Computed values

HSE06 + spin-orbit coupling run on Y4N2SeS2 in C2/m, no. 12, p-type transport finished: peak thermoelectric power factor per relaxation time at 300 K = 6.0 ×10¹⁰ W/(m K² s), peak thermoelectric power factor per relaxation time at 600 K = 17 ×10¹⁰ W/(m K² s), peak thermoelectric power factor per relaxation time at 900 K = 26 ×10¹⁰ W/(m K² s)
r2SCAN run on TiLaTeO6 in P-31c, no. 163 finished: magnitude of ms(Ti) with SOC = 0.20 Bohr magnetons
r2SCAN run on Ni9MgY2 in R3m, no. 160 (remark: metallic, and in good metals electrons carry most of the heat) finished: B/G = 2.24, compressional wave velocity = 5.61 km s⁻¹, sound velocity vT (shear mode) = 2.97 km s⁻¹, Debye velocity = 3.32 km s⁻¹, Debye temperature = 414 K, minimum lattice thermal conductivity = 1.1 W/mK
r2SCAN run on Ba2LiO2F in R-3m finished: volume per atom = 21.5 Å3/atom